Simulation summary

SrPd3Ga9 in C2/m, #12 | r²SCAN | unit cell volume: 444.9 Å³ | number of formula units Z: 2 | volume per atom: 17.11 Å³
CLYC (CLYC) | LDA | unit cell volume (Z = 4): 1041 Å³
LiAlSn2O6 in R3, #146 | SevenNet-l3i5 (machine-learned potential) | unit cell volume (hexagonal axes): 329.9 Å³ | number of formula units Z: 3 | volume per atom: 11.00 Å³
Sr2Au2Bi in Immm, #71 | HSE06 | unit cell volume (Z = 2): 289.2 Å³ | volume per atom: 28.92 Å³
Fe2TiAl in Fm-3m, #225 | r²SCAN | unit cell volume (Z = 4): 197.9 Å³
vanadium sesquioxide in P2/c, #13 | r²SCAN | unit cell volume: 303.3 Å³ | number of formula units Z: 6 | volume per atom: 10.11 Å³
Ga4As3Bi in P-43m, #215 | PBEsol | unit cell volume: 200.1 Å³ | number of atoms in the cell: 8
Ti3NbPd2 in P4/mmm, #123 | PBEsol | unit cell volume (Z = 1): 94.38 Å³
CdPtF6 in P-31c, #163 | r²SCAN | unit cell volume (Z = 2): 219.8 Å³
Ba4TiN4 in P-1, #2 | r²SCAN | unit cell volume: 381.8 Å³ | number of atoms in the cell: 18 | volume per atom: 21.21 Å³
NiMn(BO3)2 in R-3 | r²SCAN | unit cell volume (hexagonal axes, Z = 3): 253.8 Å³
Sr5Si2As6 in Pbam, #55 | r²SCAN+rVV10 | unit cell volume: 696.3 Å³ | number of formula units Z: 2 | volume per atom: 26.78 Å³